Cd2 H1 Na1 Pt3 in P4/mmm; DFT-r2SCAN; net magnetic moment 0.00 μB per formula unit